Formula; Symmetry; System; Method; Remark; Result; lab value
FrRbTl2Cl8; I-4; -; r²SCAN+rVV10; -; ΔE_f -1.42 eV per atom; -
Ag2InGaTe4; I-4; -; r²SCAN + SOC; The undoped crystal's own electrons and holes change the coefficient by 10 μV/K or more up to 10¹⁸ per cm³ at 600 K and up to 10¹⁹ at 900 K, and the second set's often at heavier doping and lower temperature too. Those values hang on the gap, and on giving electrons and holes the same relaxation time. r2SCAN usually makes a gap too narrow. HSE06 gives these bands a gap of 0.93 eV; "S_undoped(300 K) with DOS scattering -879 μV/K; S_undoped(600 K) with DOS scattering -440 μV/K; S_undoped(900 K) with DOS scattering -289 μV/K"; -
FrTlNiF6; Imma; -; r²SCAN+U; -; mean local plus induced spin moment per Ni atom 2 Bohr magnetons; -
Zn2Ni3O8; C2/m; -; HSE06 hybrid DFT; with a line 99% as strong at 619 cm⁻¹; HSE06 frequency of the most intense IR mode 584 cm⁻¹; -
a-Si0.47Al0.29Li0.17Ba0.07O1.53; -; -; r²SCAN+rVV10; a learned potential made the glass; "mean Born effective charge of aluminum 2.69 e; mean Born effective charge of barium 2.59 e; mean Born effective charge of lithium 1.07 e; mean Born effective charge of oxygen -1.70 e; mean Born effective charge of silicon 3.11 e"; -
NaCuC2; P4/mmm; T = 300 K; r2SCAN meta-GGA; -; frequency below which phonons contribute 50% of κ_L in 100 nm grains 151 cm⁻¹; -
spinel MnO2; -; neutral O vacancy (V_O), 24-atom supercell; r²SCANh; "not the ground state; doubtful"; computed largest spacing between adjacent energy levels near the Fermi level 0.972 eV; undoped MnO2 (β): band gap = 0.26 eV (thermal gap from intrinsic conduction, intrinsic conductivity vs temperature)
Li2TlSb; Fm-3m; -; r2SCAN meta-GGA; -; "distance to the convex hull 39 meV/atom; cohesive energy 2.42 eV per atom; D_calc 6.45 g/cm³; formation energy per atom including spin-orbit coupling -0.466 eV per atom"; -
SrMg2As2(10-11)/Ag2BaSnS4(010) interface; -; -; r²SCAN+rVV10; -; "work of separation W_sep 0.40 J m⁻²; minimum atom–atom distance between film and substrate 2.55 Å; interface dipole (ID) -0.36 eV"; -
YNi2PaO6; P2_1/c; -; r²SCAN+U; -; absolute local spin moment on Ni including SOC 1.64 Bohr magnetons; -
Ba3Si4P6; P2_1/m; valence-band holes; r²SCAN + SOC; The undoped crystal's own electrons and holes change the coefficient by 10 μV/K or more up to 10¹⁹ per cm³ at 900 K, and the second set's often at heavier doping and lower temperature too. Those values hang on the gap, and on giving electrons and holes the same relaxation time. r2SCAN usually makes a gap too narrow. HSE06 gives these bands a gap of 1.08 eV; "Seebeck coefficient at 300 K and a carrier concentration of 1e+18 cm⁻³ 415 μV/K; Seebeck coefficient at 300 K and a carrier concentration of 1e+19 cm⁻³ 226 μV/K; Seebeck coefficient at 300 K and a carrier concentration of 1e+20 cm⁻³ 95 μV/K; Seebeck coefficient at 300 K and a carrier concentration of 1e+21 cm⁻³ 42 μV/K"; -
Ti2Mo2N3; I4/mmm; -; SevenNet-l3i5 (machine-learned potential); -; compression modulus 212 GPa; -
RbAgZrTe2S; P21/m; -; r²SCAN+rVV10; -; cell volume per atom 28.8 Å3/atom; -
CrFeNi2; I-4m2; -; r²SCAN + SOC; -; spin magnetization μ₀M 0.10 T; -
YMn2P2; I4/mmm; -; r2SCAN meta-GGA; -; "Bader volume averaged over Y sites 15.3 Å³; Bader volume averaged over Mn sites 11.6 Å³; Bader volume averaged over P sites 21.0 Å³"; -
Gd2MnIrB4; P21/m; (101) surface; r²SCAN+rVV10; -; workfunction 2.84 eV; -
defect chalcopyrite CdAl2Te4; I-4; -; r2SCAN meta-GGA; -; cell volume per atom 33.1 Å3/atom; -
Mg2Rh9Ir; P4/mmm; -; r2SCAN meta-GGA; -; cell volume per atom 14.1 Å3/atom; -
NaPbTaO5; C2/c; -; r2SCAN meta-GGA; -; conduction-band effective mass 0.37 m₀; -
Mg2(BO3)F; Pnma; valence-band holes; r²SCAN + SOC; The holes are so heavy that they may hop rather than move in bands, which the calculation assumes; "peak τ-scaled power factor σS²/τ at 300 K 15 ×10¹⁰ W/(m K² s); peak τ-scaled power factor σS²/τ at 600 K 14 ×10¹⁰ W/(m K² s); peak τ-scaled power factor σS²/τ at 900 K 13 ×10¹⁰ W/(m K² s)"; -
alpha-quartz GeO2; -; defect pair of substitutional P on the Ge site and substitutional Si on the Ge site (P_Ge–Si_Ge); PBE0; -; binding energy E_b for P_Ge^+ + Si_Ge^0 ⇌ (P_Ge-Si_Ge)^+ (energy released on pairing) -0.05 eV; -
KCeVO5; C2/c; -; HSE06 hybrid DFT; -; computed E_g 3.93 eV; -
ZnV2O2F8; P-1; electrons; r²SCAN + SOC; The electrons are so heavy that they may hop rather than move in bands, which the calculation assumes; "Seebeck coefficient at 600 K and a carrier concentration of 1e+18 cm⁻³ -856 μV/K; Seebeck coefficient at 600 K and a carrier concentration of 1e+19 cm⁻³ -658 μV/K; Seebeck coefficient at 600 K and a carrier concentration of 1e+20 cm⁻³ -459 μV/K; Seebeck coefficient at 600 K and a carrier concentration of 1e+21 cm⁻³ -259 μV/K"; -
Rb3ScPu2S6; C2/m; -; r²SCAN+rVV10; -; magnetic moment per atom 0.00 μ_B/atom; -
C10H17NO5S; P-1; -; r²SCAN+rVV10; -; ΔE_f -0.36 eV per atom; -
BaHfAs2; P63/mmc; -; HSE06 hybrid DFT; -; computed band gap including spin-orbit coupling 0.00 eV; -
Th2C2As; C2/c; -; r2SCAN meta-GGA; -; "D_calc 9.13 g/cm³; energy above the convex hull of competing phases -47 meV/atom; cohesive energy 6.92 eV per atom; electronic density of states at the Fermi level N(E_F) 0.16 per eV per atom"; -
Co(IO3)2·4H2O; P21/c; -; r²SCAN+rVV10; -; "hole effective mass along the a axis 38 m₀; hole effective mass along [010] 43 m₀; m_h* (⊥ ab plane) 48 m₀"; -
Tc3Se4I; P2_1/c; H in an interstitial position (H_i); r²SCAN+rVV10 with HSE06 band edges; -; "(0/+) CTL above the VBM 1.12 eV; (0/+) CTL below the CBM 0.33 eV; (-/0) CTL above the VBM 1.28 eV; (-/0) CTL below the CBM 0.17 eV"; -
TlCdCrCl6(11-20) slab; P312; film 9.7 angstroms in thickness; HSE06 hybrid DFT; -; magnetic moment per atom 0.33 μ_B/atom; -
a-O0.7143Ta0.2857; -; substitutional Cr on the Ta site (Cr_Ta), average over sites; HSE06 hybrid DFT; "this method missed its lab check; a learned potential made the glass"; "vertical charge transition level above the VBM, charge +1 to 0 3.05 eV; E_C − E_t, vertical transition +1 → 0 1.84 eV; vertical charge transition level above the VBM, charge 0 to -1 3.45 eV; E_C − E_t, vertical transition 0 → -1 1.44 eV; vertical charge transition level above the VBM, charge -1 to 0 0.54 eV; E_C − E_t, vertical transition -1 → 0 4.34 eV"; -
BaSrTe2; R-3m; +3% uniaxial strain along [11-20]; r²SCAN+D3(BJ)-ATM; -; "lowest q = 0 optical phonon frequency ν_opt (minus sign if imaginary) 78.26 cm⁻¹; one-third of the trace of the high-frequency dielectric tensor 5.364; long-wavelength index of refraction (isotropic average) 2.316"; -